With DFT-r2SCAN, we obtain for Hf6ZrTi2 (space group P6/mmm) a V/N of 21.4 Å³ per atom.
With r2SCAN+rVV10, we obtain for C₁₇H₁₅NO₄ (space group P1̄) a V/N of 9.1 Å³ per atom.